Within DFT (r2SCAN), La3Cu3Si (C2/m) is found to have a NN Cu–Si separation of 2.41 angstrom, a Cu–Cu nearest-neighbor distance of 2.54 angstrom, a NN La–Cu separation of 2.99 angstrom and a NN La–Si separation of 3.13 angstrom.